First-principles data

BaRhAl₉ (space group P6₃/mmc, No. 194) | r²SCAN | unit-cell volume (Z = 2): 416.0 Å³ | volume per atom: 18.91 Å³
RbLiGeF₆ (space group P312, No. 149) | SevenNet-l3i5 (machine-learned potential) | unit-cell volume (9 atoms): 145.8 Å³ | volume per atom: 16.20 Å³
LaSeO₃H (space group P2₁/m, No. 11) | SevenNet-l3i5+D3(BJ) (machine-learned potential) | unit-cell volume (Z = 2): 226.0 Å³
YSiGeNbSe₈ (space group I4̄m2, No. 119) | r²SCAN | unit-cell volume (24 atoms): 619.2 Å³
Bi₃O₄I (space group P4/mmm, No. 123) | PBEsol | unit-cell volume (Z = 1): 150.4 Å³ | volume per atom: 18.80 Å³
Ti₃Pt₂NiSi₃ (space group Imm2, No. 44) | r²SCAN | unit-cell volume (Z = 2): 287.6 Å³
chalcopyrite CuGaSe₂ | SevenNet-0 (machine-learned potential) | unit-cell volume: 361.8 Å³ | number of atoms in the cell: 16
2H-ZnSe | PBE | unit-cell volume (Z = 2): 94.01 Å³ | volume per atom: 23.50 Å³
In₅GaP₅Sb (space group Pmm2, No. 25) | r²SCAN | unit-cell volume: 314.2 Å³ | number of formula units Z: 1 | volume per atom: 26.18 Å³
Ba₂S₃ (space group Cmc2₁, No. 36) | SevenNet-l3i5 (machine-learned potential) | unit-cell volume: 616.0 Å³ | number of atoms in the cell: 20
Ba₂ZrNbO₆ (space group P4/mmm, No. 123) | PBEsol | unit-cell volume: 140.6 Å³ | number of formula units Z: 1
In₅Ge₃ (space group P4̄m2, No. 115) | PBEsol | unit-cell volume: 1788 Å³ | number of atoms in the cell: 72